DFT results

K3NaO2 (P42/mcm); DFT-r2SCAN; total spin moment 0.00 μB/formula unit
TiVHf2O8 (C222, orthorhombic); DFT-r2SCAN (remark: another spin order may be lower); total spin moment 1.00 μB/formula unit
NiMg3O4 (Cmmm, orthorhombic); r2SCANh (remark: other calculations of this phase find no net moment); total spin moment 2.0 μB per formula unit
Ta3HfC4 (Pm-3m, cubic); DFT-r2SCAN; total spin moment 0.00 μB per formula unit
RhThSbN (P4/nmm, tetragonal); DFT-r2SCAN; net moment 0.00 μB per formula unit
Ni5Ge (Cmmm); DFT-PBEsol; net magnetic moment 0.71 μB/formula unit
Sc12Co6In (Im-3); DFT-r2SCAN; total magnetic moment 0.86 μB per formula unit
Li5Cu9S9 (R3m); DFT-PBEsol; total spin moment 0.00 μB per formula unit
Zn5Fe5CdCa (P3m1, trigonal); DFT-PBEsol (remark: another spin order may be lower); total spin moment 10.71 μB/formula unit
Co2BeO4 (Pnma, orthorhombic); DFT-r2SCAN; total spin moment 0.00 μB/formula unit
VAgRb2Se4 (P42/nnm, tetragonal); r2SCAN+rVV10; total spin moment per formula unit 0.00 μB
Na3PS4 (I-43m); DFT-PBEsol; magnetic moment per formula unit 0.00 μB
PbF3 (P42/mcm); r2SCAN+rVV10; magnetic moment 0.00 μB per formula unit
Cd2Si2AsP3 (C2, monoclinic); DFT-r2SCAN; total magnetic moment per formula unit 0.00 μB
perovskite PuCrO3; r2SCAN+U; magnetic moment 5.0 μB/formula unit
Ce2O2Te (P-3m1); HISS (remark: another spin order may be lower); total magnetic moment 2.0 μB per formula unit
Cu2PSe3 (C2/m, monoclinic); DFT-r2SCAN; magnetic moment 0.00 μB/formula unit
Cu3MgBr5 (Cm); r2SCAN+rVV10; magnetic moment per formula unit 0.00 μB
CuAsTeSe (C2/m); r2SCAN+rVV10; total magnetic moment 0.00 μB per formula unit
ZrGa2S4 (P3m1, trigonal); r2SCAN+rVV10; net magnetic moment 0.00 μB per formula unit
calcium difluoride (CaF2) (P4/nmm, tetragonal); DFT-r2SCAN; net moment 0.00 μB/formula unit
PdCoSi (Pnma, orthorhombic); DFT-r2SCAN; magnetic moment per formula unit 0.70 μB
BaCa3Au4 (P4/mmm); DFT-PBE; total magnetic moment 0.00 μB/formula unit
dicesium uranium hexabromide (Cs2UBr6) (Fm-3m, cubic); DFT-HSE06; total spin moment 2.00 μB per formula unit
VTiNaO5 (Cc, monoclinic); DFT-r2SCAN; magnetic moment 0.00 μB/formula unit
Fe2NaO4 (P21/m, monoclinic); DFT-r2SCAN (remark: the magnetic order is undecided); total magnetic moment 0.00 μB per formula unit
Mo2Br3Cl3 (Amm2, orthorhombic); r2SCAN+U+rVV10; total spin moment 0.00 μB per formula unit
Ni2Fe3Mn3Zr4 (C2/m, monoclinic); DFT-r2SCAN; net moment 12.70 μB/formula unit
Lu3CoNi2 (P4/mmm); DFT-HSE06 (remark: another spin order may be lower); magnetic moment 1.63 μB per formula unit
OsLaPH (P4/nmm, tetragonal); DFT-r2SCAN; total magnetic moment per formula unit 0.00 μB
Co3PdPt (Imm2, orthorhombic); DFT-PBEsol (remark: another spin order may be lower); magnetic moment 5.94 μB per formula unit
Co2Ni5Pt2 (C2/m); DFT-r2SCAN; total spin moment per formula unit 8.58 μB